1. CdMgO2 in Pmmn, No. 59: MACE-MPA-0 (machine-learned potential) bulk modulus B0 132 GPa
2. PrScGe in I4/mmm: r2SCAN meta-GGA bulk modulus B0 70 GPa